formula  symmetry  method  result
Hf2IrN2  I4/mmm  HSE06 hybrid DFT  largest unsigned sphere-projected magnetic moment among iridium sites 0.35 μB
WMo$_{2}$Te$_{6}$  #156  r²SCAN and r²SCAN+rVV10  high-frequency dielectric constant ε$_{∞}$ 14.1; lattice contribution to the static dielectric constant 0.92; refractive index n 3.76; n$_{max}$ − n$_{min}$ 1.577; reflectance in the transparent region below the gap 0.336; clamped-ion polarisability 46.4 Å³ per formula unit
CaWF$_{6}$  #225  GGA-PBEsol  lowest optical phonon frequency at Γ (imaginary shown as negative) 40.01 cm-1
Pb$_{3}$VBr$_{2}$Cl$_{6}$  #12  r²SCAN+U+rVV10  calculated energy band gap 1.88 eV